r2SCAN+rVV10 predicts that MnZrTe3 [P21/m] has a net spin moment of 0.00 Bohr magnetons per atom.

r2SCAN + SOC predicts that NbMnGe [P-62m] has a magnetocrystalline anisotropy K of -0.27 MJ/m³ and a magnetocrystalline anisotropy energy of -0.079 meV per magnetic atom.